Simulation summary

r²SCAN predicts that tetragonal BaMg4Ge2 (P42/mnm, No. 136) has a formation energy of -0.4 eV/atom.
PBEsol gives orthorhombic AgPS3 (Immm, No. 71) a lowest optical phonon at the zone centre (negative if imaginary) of -119.9 cm⁻¹.
r²SCAN gives orthorhombic Mg2SiO4 (Cmc21, No. 36) (absolute temperature 300 K) a lattice thermal conductivity within one 100 nm grain (a) of 12 W/(m K), a lattice thermal conductivity within one 100 nm grain (b) of 4.6 W/(m K) and a lattice thermal conductivity within one 100 nm grain (c) of 5.7 W/(m K).
HSE06 predicts that Ti2CuGe (P4/mmm) (remark: without LO-TO splitting) has a highest zone-center phonon of 333 cm-1.